DFT results

crystal	method	remark	result
Sn(100)/TiSi-terminated Ti5Si3(0001) interface	r²SCAN+rVV10	-	work of separation W_sep 1.63 J/m²; work of adhesion Wad (at most 2γ_metal) 1.19 J/m²; wetting angle θ 0 deg; interfacial separation 2.39 angstrom
film of Ba2CaWO6(110) [I4/m] on SrS(100) [Fm-3m]	r²SCAN+rVV10	-	work of separation W_sep 1.34 J/m²; minimum distance across the interface d_min 2.54 angstrom; interface dipole -0.722 eV
Pt3Sn(111)/polar orthorhombic hafnia-structured HfO2(210) interface	r²SCAN+rVV10	this method failed a lab check: a work of adhesion's change between two substrates	work of separation W_sep 1.35 J/m²; work of adhesion Wad (at most 2γ_metal) 1.35 J/m²; wetting angle θ 102 deg
film of BaS(100) [Fm-3m] on PbTe(100) [Fm-3m]	r²SCAN+rVV10	-	work of separation W_sep 0.70 J/m²; minimum distance across the interface d_min 3.14 angstrom; interface dipole -1.56 eV